Computed values

1. Ca2MgIr3 (space group P63/mmc): r2SCAN net spin moment 0.08 μB per atom
2. MnGeSe4 (space group C2/m), FM spin arrangement: r2SCAN+rVV10 net spin moment 0.47 μB per atom
3. plutonium oxybromide(100) surface (space group P4/nmm), thickness t = 10.1 Å: PBEsol+U net spin moment 1.67 μB per atom
4. CdO (space group Fm-3m): HSE06 net spin moment 0.00 μB per atom
5. Y2In3UTe6 (space group C2/m): r2SCAN+rVV10 net spin moment 0.00 μB per atom
6. Sr3Mn2WO9 (space group P-3m1): r2SCAN net spin moment 0.53 μB per atom
7. SmMnB4 (space group Pbam): r2SCAN (remark: 4f moments left out) net spin moment 0.00 μB per atom
8. MnB2 (space group P6/mmm), +2.4% uniaxial strain along [0001], other dimensions held: HSE06 net spin moment 0.00 μB per atom [measured: unstrained MnB2 (AlB2 type, P6/mmm): saturation moment per atom 0.0833 μB (bulk magnetic measurements)]